First-principles data

## PtPdSi (F-43m)
DFT (PBEsol) results
unit-cell volume: 200.4 Å³
number of atoms in the cell: 12

## Ba3Sc2Ir2O12 (Pn-3m)
r2SCAN meta-GGA results
unit-cell volume (Z = 2): 526.3 Å³
volume per atom: 13.85 Å³

## In5AlP4Sb2 (Pm)
r2SCAN meta-GGA results
unit-cell volume (12 atoms): 333.2 Å³

## SrSn8 (I4/mmm)
r2SCAN meta-GGA results
unit cell volume: 516.4 Å³
number of atoms in the cell: 18

## Ni5RhZn4 (P4/mmm)
r2SCAN meta-GGA results
conventional cell volume: 117.4 Å³
number of formula units Z: 1

## Ta2Ni (Fmmm)
HSE06 hybrid DFT results
cell volume V (Z = 4): 184.8 Å³
volume per atom: 15.40 Å³

## NbGeSe (P4/nmm)
optPBE-vdW results
remark: doubtful: the cells may differ in a second way, such as a distortion that only some of them made, so their differences needn't come from the stated change
cell volume V: 110.2 Å³
number of formula units Z: 2
volume per atom: 18.36 Å³

## Mo7Ru (Im-3m)
MACE-MPA-0 (machine-learned potential) results
unit cell volume: 247.2 Å³
number of formula units Z: 2

## Y8AlSb3Te4 (R-3m)
MACE-MPA-0 (machine-learned potential) results
volume of the conventional unit cell (hexagonal axes): 1420 Å³
number of formula units Z: 3

## CdIn2PbP4 (I-4)
r2SCAN+rVV10 results
volume of the conventional unit cell: 417.0 Å³
number of formula units Z: 2
volume per atom: 26.06 Å³

## potassium trichlorocuprate(I) (Pnma)
r2SCAN+rVV10 results
unit cell volume (24 atoms): 598.6 Å³

## Rh4PtIn5 (P4/mmm)
r2SCAN meta-GGA results
cell volume V (Z = 1): 167.0 Å³

## CrVTeBr3 (Pmm2)
r2SCAN+U+rVV10 results
unit cell volume (Z = 1): 159.1 Å³
volume per atom: 26.52 Å³

## tetragonal yttrium oxyfluoride
r2SCAN meta-GGA results
volume of the unit cell: 80.10 Å³
number of atoms in the cell: 6

## La3Th2 (R-3m)
r2SCAN+rVV10 results
cell volume (hexagonal axes, 15 atoms): 502.6 Å³

## PbP (R-3m)
rev-vdW-DF2 results
conventional cell volume (hexagonal axes): 348.6 Å³
number of atoms in the cell: 12
volume per atom: 29.05 Å³

## LiAgSiS3 (P2_1/c)
r2SCAN+rVV10 results
conventional cell volume (24 atoms): 495.1 Å³

## Ru2CoAl3 (P4/mmm)
HSE06 hybrid DFT results
cell volume: 75.25 Å³
number of atoms in the cell: 6
volume per atom: 12.54 Å³

## Rh7In3 (C2/m)
r2SCAN meta-GGA results
cell volume (20 atoms): 308.4 Å³
volume per atom: 15.42 Å³

## SrGeS3 (Pm-3m)
DFT (PBEsol) results
cell volume V: 107.0 Å³
number of formula units Z: 1

## platinum monoboride (P4/nmm)
TM results
conventional cell volume: 45.00 Å³
number of atoms in the cell: 4
volume per atom: 11.25 Å³

## ScAl3N4 (P-43m)
DFT (PBEsol) results
volume of the conventional unit cell: 91.01 Å³
number of formula units Z: 1
volume per atom: 11.38 Å³

## Zn2SSe (R3m)
DFT (PBEsol) results
unit cell volume (hexagonal axes): 249.6 Å³
number of atoms in the cell: 12
volume per atom: 20.80 Å³

## Ti5FeZn4 (P4/mmm)
r2SCAN meta-GGA results
remark: doubtful
unit cell volume: 150.5 Å³
number of formula units Z: 1